| Formula | Space group | Functional | Result |
|---|---|---|---|
| L21 Cu2TiIn | - | r2SCAN | shear modulus of elasticity 53 GPa; Young's modulus 141 GPa |
| Ca2LaBiO6 | P21/c, no. 14 | r2SCAN | shear modulus of elasticity 56.0 GPa; Young's modulus 145 GPa; Poisson coefficient 0.29; crystal density 5.89 g/cm³; hydrostatic bulk modulus 116 GPa; universal elastic anisotropy index 0.21 |
| Ba8Au3 | R-3, no. 148 | r2SCAN | shear modulus of elasticity 5.4 GPa; Young's modulus 14.3 GPa; Poisson coefficient 0.32; crystal density 5.20 g/cm³; hydrostatic bulk modulus 12.1 GPa; universal elastic anisotropy index 2.7 |
| LiMgPdSn | F-43m, no. 216 | r2SCAN+rVV10 | shear modulus of elasticity 43 GPa; Young's modulus 111 GPa |
| BaSr2(AsO4)2 | R-3m | r2SCAN | shear modulus of elasticity 42 GPa; Young's modulus 108 GPa |
| Rb2Li3AlO4 | Ibam | r2SCAN | shear modulus of elasticity 29.9 GPa; Young's modulus 75.5 GPa; Poisson coefficient 0.26; crystal density 3.55 g/cm³; hydrostatic bulk modulus 52.4 GPa; universal elastic anisotropy index 3.1 |
| NiCu8Zn3 | Pm, no. 6 | r2SCAN | shear modulus of elasticity 52.9 GPa; Young's modulus 142 GPa; Poisson coefficient 0.34; crystal density 8.93 g/cm³; hydrostatic bulk modulus 151 GPa; universal elastic anisotropy index 2.1 |
| beta-V2N | P-31m, no. 162 | PBEsol | shear modulus of elasticity 157 GPa; Young's modulus 399 GPa |
| Zr5Ga3 | P63/mcm | r2SCAN | shear modulus of elasticity 73 GPa; Young's modulus 180 GPa |
| CaRhGeSi2 | I4mm, no. 107 | r2SCAN | shear modulus of elasticity 30.4 GPa; Young's modulus 83.1 GPa; Poisson coefficient 0.37; crystal density 5.07 g/cm³; hydrostatic bulk modulus 103 GPa; universal elastic anisotropy index 1.8 |
| SrLa2O4 | Fd-3m | r2SCAN | shear modulus of elasticity 33 GPa; Young's modulus 88 GPa |
| Cs4ScMg3Mn4Bi8 | P42/mmc | r2SCAN | shear modulus of elasticity 11 GPa; Young's modulus 27 GPa |
| Ba2SrAs | R3m, no. 160 | r2SCAN+rVV10 | shear modulus of elasticity 5.6 GPa; Young's modulus 14.8 GPa; Poisson coefficient 0.31; crystal density 3.41 g/cm³; hydrostatic bulk modulus 13.0 GPa; universal elastic anisotropy index 1.9 |
| MgTiNiPt | F-43m | r2SCAN | shear modulus of elasticity 51.7 GPa; Young's modulus 140 GPa; Poisson coefficient 0.35; crystal density 9.30 g/cm³; hydrostatic bulk modulus 156 GPa; universal elastic anisotropy index 3.0 |
| Zn2ScAlO5 | P63/mmc, no. 194 | r2SCAN | shear modulus of elasticity 65 GPa; Young's modulus 174 GPa |
| BaAlSbS4 | P21/m | r2SCAN+rVV10 | shear modulus of elasticity 10.8 GPa; Young's modulus 27.7 GPa; Poisson coefficient 0.29; crystal density 3.67 g/cm³; hydrostatic bulk modulus 17.5 GPa; universal elastic anisotropy index 9.2 |
| Ca2Pt7CuP3 | I-4m2, no. 119 | r2SCAN | shear modulus of elasticity 54.0 GPa; Young's modulus 146 GPa; Poisson coefficient 0.35; crystal density 12.3 g/cm³; hydrostatic bulk modulus 166 GPa; universal elastic anisotropy index 0.02 |
| Gd2HfS5 | Pnma, no. 62 | r2SCAN | shear modulus of elasticity 48.4 GPa; Young's modulus 123 GPa; Poisson coefficient 0.27; crystal density 6.59 g/cm³; hydrostatic bulk modulus 88.0 GPa; universal elastic anisotropy index 0.12 |
| pyrite-type IrO2 | - | r2SCAN | shear modulus of elasticity 159 GPa; Young's modulus 409 GPa |
| Y2Ni2Zn3 | C2/m, no. 12 | r2SCAN | shear modulus of elasticity 39.6 GPa; Young's modulus 104 GPa; Poisson coefficient 0.32; crystal density 6.81 g/cm³; hydrostatic bulk modulus 93.2 GPa; universal elastic anisotropy index 0.77 |
| MnCu4In | P63mc, no. 186 | r2SCAN | shear modulus of elasticity 47 GPa; Young's modulus 126 GPa |
| ScHf2Al9 | P4/mmm, no. 123 | r2SCAN | shear modulus of elasticity 75.6 GPa; Young's modulus 184 GPa; Poisson coefficient 0.21; crystal density 5.30 g/cm³; hydrostatic bulk modulus 107 GPa; universal elastic anisotropy index 0.03 |
| Zr3AsN | Cmcm | r2SCAN | shear modulus of elasticity 95.9 GPa; Young's modulus 242 GPa; Poisson coefficient 0.26; crystal density 7.21 g/cm³; hydrostatic bulk modulus 168 GPa; universal elastic anisotropy index 0.34 |
| La2MgAu3Zn4 | P-4m2, no. 115 | r2SCAN | shear modulus of elasticity 20.7 GPa; Young's modulus 57.4 GPa; Poisson coefficient 0.38; crystal density 9.17 g/cm³; hydrostatic bulk modulus 82.2 GPa; universal elastic anisotropy index 1.1 |